{"compound": "V3ZrS5Te3", "space_group": "P3m1, No. 156", "system": "at the lattice parameters of Hf3ZrS5Te3", "method": "PBEsol+DMFT", "electronic heat capacity coefficient [mJ/(mol K²)]": 191.5}
{"compound": "Sc4TaFe19P12", "space_group": "Pm, No. 6", "method": "r²SCAN", "E above hull [meV/atom]": 0.0, "cohesive energy Ec [eV/atom]": 4.90, "D(EF) [per eV per atom]": 0.41, "bare Sommerfeld coefficient [mJ/(mol K²)]": 34.9, "ρ_calc [g cm⁻³]": 6.65, "formation energy per atom including spin-orbit coupling [eV/atom]": -0.639}